Crystal, Symmetry, Method, Remark, Energy gain on self-trapping of an excess electron [eV]
WO3, Pnma, DFT-r2SCAN, no self-trapped carrier was found, 0.00